{"formula": "Al3BN2P2", "sg": "P3m1", "xc": "HSE06", "lowest optical phonon at the zone centre (negative if imaginary) [cm⁻¹]": 95.16}